Computed values

Compound; Space group; Method; Result
Cs1 K1 O3 Si1; P-1; HSE; "theoretical least direct gap 5.75 eV; theoretical band gap with spin-orbit coupling 5.63 eV"
C8H7CoN3O2S2; P-1; HSE; theoretical least direct gap 3.59 eV
K1 Nb1 Te2; P63/mmc; HSE; "theoretical least direct gap 0.96 eV; theoretical band gap with spin-orbit coupling 0.83 eV"
Ca1 Cr1 I1 O2; C2/m; HSE; "theoretical least direct gap 3.53 eV; theoretical band gap with spin-orbit coupling 3.49 eV"
At1 F1 Yb1; P4/nmm; HSE; "theoretical least direct gap 2.66 eV; theoretical band gap with spin-orbit coupling 2.01 eV; theoretical least direct gap with spin-orbit coupling 2.03 eV"
Hg1 O3 Pb1; R-3; HSE; "theoretical least direct gap 0.07 eV; theoretical band gap with spin-orbit coupling 0.00 eV"
Ag1 N1 Se1 Zr1; Pmmn; r²SCAN; theoretical least direct gap 1.79 eV
Am1 Cs8 O6; R-3; r2SCAN+rVV10; "theoretical least direct gap 0.57 eV; theoretical band gap with spin-orbit coupling 0.19 eV"
IrF4 (iridium tetrafluoride); Fdd2; HSE; theoretical least direct gap 1.92 eV
Br6 Pb1 U1; C2/c; HSE; theoretical least direct gap 2.78 eV
Mg4CdSe5; P3m1; HSE; "theoretical least direct gap 2.62 eV; theoretical band gap with spin-orbit coupling 2.48 eV; theoretical least direct gap with spin-orbit coupling 2.48 eV"
CaMo3O(PO4)3; P21/m; HSE; theoretical least direct gap 2.16 eV
CdAlAsSe; Pmn21; HSE; "theoretical least direct gap 1.99 eV; theoretical band gap with spin-orbit coupling 1.90 eV"
C13H19NO3; P-1; HSE; "theoretical least direct gap 4.20 eV; theoretical band gap with spin-orbit coupling 4.14 eV"
C8H16LiNO; P-1; r2SCAN+rVV10; theoretical least direct gap 3.17 eV
MgInF3; C2/m; HSE; "theoretical least direct gap 3.23 eV; theoretical band gap with spin-orbit coupling 2.87 eV"